Calculated properties

Task: estimate the DFT-r2SCAN result for tetragonal Cu4P8Si (space group I4_1/a) (300 K).
Answer: frequency at 50% cumulative lattice thermal conductivity for 100 nm grains 61 cm⁻¹ and frequency at 90% cumulative lattice thermal conductivity for 100 nm grains 248 cm⁻¹

Task: estimate the DFT-r2SCAN result for AgCu2PSe4 (space group I-42m) (at 300 K).
Answer: frequency at 50% cumulative lattice thermal conductivity for 100 nm grains 41 cm⁻¹ and frequency at 90% cumulative lattice thermal conductivity for 100 nm grains 105 cm⁻¹

Q: What does r2SCAN+rVV10 give for Ba2Bi2O2Te3 (space group C2/m) (at 600 K)?
A: The frequency at 50% cumulative lattice thermal conductivity for 100 nm grains is 40 cm⁻¹ and the frequency at 90% cumulative lattice thermal conductivity for 100 nm grains is 275 cm⁻¹.

Q: What does DFT-r2SCAN give for trigonal AlBiO6Rh (space group P-31c) (600 K)?
A: The frequency at 50% cumulative lattice thermal conductivity for 100 nm grains is 83 cm⁻¹ and the frequency at 90% cumulative lattice thermal conductivity for 100 nm grains is 227 cm⁻¹.

Q: What does DFT-r2SCAN give for InAsO4 (space group I41/amd) (at 300 K)?
A: The frequency at 50% cumulative lattice thermal conductivity for 100 nm grains is 94 cm⁻¹ and the frequency at 90% cumulative lattice thermal conductivity for 100 nm grains is 226 cm⁻¹.

Task: estimate the r2SCAN+U result for tetragonal CaO6TaW (space group P4_2nm) (600 K).
Answer: frequency at 50% cumulative lattice thermal conductivity for 100 nm grains 74 cm⁻¹ and frequency at 90% cumulative lattice thermal conductivity for 100 nm grains 259 cm⁻¹

Q: What does DFT-r2SCAN give for TaMnFeGe (space group F-43m) (at 600 K)?
A: The frequency at 50% cumulative lattice thermal conductivity for 100 nm grains is 116 cm⁻¹ and the frequency at 90% cumulative lattice thermal conductivity for 100 nm grains is 242 cm⁻¹.

Q: What does r2SCAN+rVV10 give for SbSiTe3 (space group R-3) (at 300 K)?
A: The frequency at 50% cumulative lattice thermal conductivity for 100 nm grains is 33 cm⁻¹ and the frequency at 90% cumulative lattice thermal conductivity for 100 nm grains is 94 cm⁻¹.

Q: What does DFT-r2SCAN give for monoclinic Cr5CsSe8 (space group C2/m) (600 K)?
A: The frequency at 50% cumulative lattice thermal conductivity for 100 nm grains is 67 cm⁻¹ and the frequency at 90% cumulative lattice thermal conductivity for 100 nm grains is 128 cm⁻¹.

Q: What does DFT-r2SCAN give for orthorhombic Cu3Sn (space group Cmcm) (300 K)?
A: The frequency at 50% cumulative lattice thermal conductivity for 100 nm grains is 54 cm⁻¹ and the frequency at 90% cumulative lattice thermal conductivity for 100 nm grains is 152 cm⁻¹.

Q: What does DFT-r2SCAN give for rhombohedral Bi2CdO6Pb (space group R3) (300 K)?
A: The frequency at 50% cumulative lattice thermal conductivity for 100 nm grains is 44 cm⁻¹ and the frequency at 90% cumulative lattice thermal conductivity for 100 nm grains is 141 cm⁻¹.

Task: estimate the DFT-r2SCAN result for trigonal CaF6Pd (space group P-31c) (300 K).
Answer: frequency at 50% cumulative lattice thermal conductivity for 100 nm grains 46 cm⁻¹ and frequency at 90% cumulative lattice thermal conductivity for 100 nm grains 249 cm⁻¹

Q: What does r2SCAN+rVV10 give for TiP2Se6 (space group R3) (at 300 K)?
A: The frequency at 50% cumulative lattice thermal conductivity for 100 nm grains is 43 cm⁻¹ and the frequency at 90% cumulative lattice thermal conductivity for 100 nm grains is 111 cm⁻¹.

Q: What does r2SCAN+rVV10 give for monoclinic AuCsPS2Se (space group C2/m) (600 K)?
A: The frequency at 50% cumulative lattice thermal conductivity for 100 nm grains is 26 cm⁻¹ and the frequency at 90% cumulative lattice thermal conductivity for 100 nm grains is 70 cm⁻¹.

Task: estimate the DFT-r2SCAN result for tetragonal Ag2CuS4Sb (space group I-42m) (300 K).
Answer: frequency at 50% cumulative lattice thermal conductivity for 100 nm grains 46 cm⁻¹ and frequency at 90% cumulative lattice thermal conductivity for 100 nm grains 120 cm⁻¹

Task: estimate the DFT-r2SCAN result for monoclinic CuIrO6Sr3 (space group C2/c) (600 K).
Answer: frequency at 50% cumulative lattice thermal conductivity for 100 nm grains 67 cm⁻¹ and frequency at 90% cumulative lattice thermal conductivity for 100 nm grains 182 cm⁻¹

Q: What does r2SCAN+U give for rhombohedral Mn2O12S3 (space group R-3) (600 K)?
A: The frequency at 50% cumulative lattice thermal conductivity for 100 nm grains is 49 cm⁻¹.

Q: What does DFT-r2SCAN give for trigonal Al3Ca3O14SbSi2 (space group P321) (300 K)?
A: The frequency at 50% cumulative lattice thermal conductivity for 100 nm grains is 124 cm⁻¹ and the frequency at 90% cumulative lattice thermal conductivity for 100 nm grains is 506 cm⁻¹.

Task: estimate the DFT-r2SCAN result for cubic AgIn5O8 (space group F-43m) (600 K).
Answer: frequency at 50% cumulative lattice thermal conductivity for 100 nm grains 101 cm⁻¹ and frequency at 90% cumulative lattice thermal conductivity for 100 nm grains 313 cm⁻¹

Q: What does DFT-r2SCAN give for half-Heusler NiSbSc (600 K)?
A: The frequency at 50% cumulative lattice thermal conductivity for 100 nm grains is 98 cm⁻¹ and the frequency at 90% cumulative lattice thermal conductivity for 100 nm grains is 142 cm⁻¹.

Task: estimate the r2SCAN+U result for monoclinic Ag2MnNiO4 (space group P2/m) (300 K).
Answer: frequency at 50% cumulative lattice thermal conductivity for 100 nm grains 129 cm⁻¹ and frequency at 90% cumulative lattice thermal conductivity for 100 nm grains 287 cm⁻¹

Task: estimate the DFT-r2SCAN result for orthorhombic Ca3Ga2P4 (space group Pnnm) (300 K).
Answer: frequency at 50% cumulative lattice thermal conductivity for 100 nm grains 76 cm⁻¹ and frequency at 90% cumulative lattice thermal conductivity for 100 nm grains 194 cm⁻¹

Q: What does r2SCAN+rVV10 give for K2CaZrSe4 (space group P2/m) (at 600 K)?
A: The frequency at 50% cumulative lattice thermal conductivity for 100 nm grains is 65 cm⁻¹ and the frequency at 90% cumulative lattice thermal conductivity for 100 nm grains is 136 cm⁻¹.

Task: estimate the r2SCAN+rVV10 result for Sc2S3-type Lu2Se3 (600 K).
Answer: frequency at 50% cumulative lattice thermal conductivity for 100 nm grains 38 cm⁻¹ and frequency at 90% cumulative lattice thermal conductivity for 100 nm grains 87 cm⁻¹